According to r2SCAN, SrLaVO4 (strontium lanthanum vanadium oxide) (Cc) has a mean atomic spin moment of vanadium including its induced spin density of 1.9 μ_B.

At the r2SCAN level, intermetallic Nb4FeCo (I422) (remark: The state that began with all its spins parallel has moments of quite other sizes, and lies 21 meV per spin above this order in r2SCAN, which is far less than in the model. So its spins don't follow the model, and none of these values can be relied on) shows a mean atomic spin moment of iron including its induced spin density of 1.35 μ_B and a mean atomic spin moment of cobalt including its induced spin density of 0.54 μ_B.

According to r2SCAN+U+rVV10, C12H18MnO14S2 (P-1) has a mean atomic spin moment of manganese including its induced spin density of 5 μ_B.

According to r2SCAN, intermetallic Sr2NiRh (Amm2) has a mean atomic spin moment of nickel including its induced spin density of 0.36 μ_B and a mean atomic spin moment of rhodium including its induced spin density of 0.17 μ_B.

At the r2SCAN level, SrRuF6 (C2) shows a mean atomic spin moment of ruthenium including its induced spin density of 2 μ_B.

At the r2SCAN level, intermetallic Nb2MnNi3 (P6_3/mmc) shows a mean atomic spin moment of manganese including its induced spin density of 2.57 μ_B.

According to r2SCAN+U, MgNbMoO6 (magnesium niobium molybdenum oxide) (P4_2nm) has a mean atomic spin moment of molybdenum including its induced spin density of 1 μ_B.

At the r2SCAN level, double perovskite Ba2YOsO6 shows a mean atomic spin moment of osmium including its induced spin density of 2.85 μ_B.

At the r2SCAN+U level, Sr3ScCrO6 (strontium scandium chromium oxide) (R-3c) shows a mean atomic spin moment of chromium including its induced spin density of 3 μ_B.

According to r2SCAN, Ag2PdF8 (silver palladium fluoride) (C2/m) has a mean atomic spin moment of silver including its induced spin density of 1 μ_B.

At the r2SCAN+U+rVV10 level, MnH10C8O12 (P-1) shows a mean atomic spin moment of manganese including its induced spin density of 5 μ_B.

According to r2SCAN, tetragonal palladium(II) fluoride has a mean atomic spin moment of palladium including its induced spin density of 2 μ_B.